Mg6AuIn (space group P-6m2); r²SCAN; reflection dip wavelength λ_dip 580 nm; reflectance at the dip minimum 76 %
Ba2YbReO6 (space group Fm-3m); r²SCAN; reflection dip wavelength λ_dip 680 nm; reflectance at the dip minimum 5 %
tetragonal Ba2Pd5P (space group #107); r²SCAN; reflection dip wavelength λ_dip 410 nm; reflectance at the dip minimum 36 %
LaY2Al (space group Immm); r²SCAN; reflection dip wavelength λ_dip 390 nm; reflectance at the dip minimum 54 %
tetragonal Mn2FeNi (space group #119); r²SCAN; reflection dip wavelength λ_dip 650 nm; reflectance at the dip minimum 52 %
monoclinic CsBiN (space group #12); r²SCAN+rVV10; reflection dip wavelength λ_dip 460 nm; reflectance at the dip minimum 24 %
PtGaAl (space group F-43m); r²SCAN; reflection dip wavelength λ_dip 390 nm; reflectance at the dip minimum 20 %
La2ZnGa (space group Fm-3m); r²SCAN; reflection dip wavelength λ_dip 580 nm; reflectance at the dip minimum 59 %
tetragonal CaNiGe3 (space group #107); r²SCAN; reflection dip wavelength λ_dip 670 nm; reflectance at the dip minimum 52 %
tetragonal perovskite SrNbO3 (space group #140); r²SCAN; reflection dip wavelength λ_dip 500 nm; reflectance at the dip minimum 0.0 %
cubic Ba2PdTaO6 (space group #225); r²SCAN; reflection dip wavelength λ_dip 420 nm; reflectance at the dip minimum 13 %
PuH2 (space group Fm-3m); r²SCAN; reflection dip wavelength λ_dip 490 nm; reflectance at the dip minimum 23 %